DFT results

Within r²SCAN, FeNi2AuN [P4/mmm] is found to have a spectral reflectance R(λ) at 450 nm of 45 %, a spectral reflectance R(λ) at 550 nm of 46 %, a spectral reflectance R(λ) at 633 nm of 50 % and a spectral reflectance R(λ) at 650 nm of 51 %.

Mg8Ni2In [C2/m] was studied in r²SCAN, where its spectral reflectance R(λ) at 450 nm equals 73 %, its spectral reflectance R(λ) at 550 nm equals 74 %, its spectral reflectance R(λ) at 633 nm equals 72 % and its spectral reflectance R(λ) at 650 nm equals 72 %.